Calculated properties

Q: What does DFT (r2SCAN) give for Ti3Mn3Ge2Si (P-62m, no. 189)?
A: The states at the Fermi level is 0.42 per eV per atom.